First-principles data

Q: What does MACE-MPA-0+D3(BJ) (machine-learned potential) give for CaMg₂S₃ (P3̄m1)?
A: The lowest zone-center optical phonon frequency (negative if imaginary) is 129.8 cm^-1.

Q: What does r²SCAN give for BaTiTeO6 (P-31c)?
A: The highest infrared-active longitudinal optical mode frequency is 723 cm^-1.

Task: estimate the r²SCAN result for Ru2AuZn9 (P4/mmm).
Answer: computed energy band gap 0.00 eV

Task: estimate the r2SCAN+rVV10 result for amorphous 33.3Bi₂O₃–48PbO–18.7ZrO₂ (mol%) (remark: a learned potential made the glass; the cells have voids).
Answer: density d 7.72 g/cc

Q: What does HSE06 give for Cr₂ZrVO₆ (P3̄1c)?
A: The computed smallest direct band-gap energy E_g,dir is 2.33 eV.

Q: What does r²SCAN give for a (310)-oriented Sr₂PrCu₂GaO₇ surface (Ima2) (top layer Ga, then O and, on the other side, top layer Cu, then Cu and Sr)?
A: The mean surface energy γ is 1.21 J m-2 and the average isotropic surface stress (positive = tensile) is 0.1 N/m.

Task: estimate the evGW@r2SCAN result for Na4PdPtSe4 (Cm).
Answer: computed energy band gap 2.06 eV

Task: estimate the r2SCAN+rVV10 shifted to the HSE06 gap result for K₂PrI₅ (Pnma) (remark: 4f levels left out).
Answer: direct optical absorption onset E_onset at 1 μm⁻¹ 3.99 eV, computed E_onset − E_g 0.12 eV, direct optical absorption onset E_onset at 10 μm⁻¹ 4.09 eV, 589 nm absorption coefficient due to k-conserving transitions 0.00 per μm and ideal solar cell efficiency η (thickness L = 0.5 μm, direct absorption) 0.0 %